[HSE06] La₂O₅Pd₂ [P4₂/m, No. 84], carriers: holes: mh* in the lightest direction (HSE06) = 2.91 m₀, HSE06 hole effective mass along the heaviest direction = 14.43 m₀, assured HSE06 hole DOS effective mass = 4.04 m₀, valence-band Nv*K* at the HSE06 level = 1.2, assured p-type complexity factor at the HSE06 level = 1.1, minimum same-k energy spacing between the topmost valence band and the next near the valence band maximum in HSE06 = 0.09 eV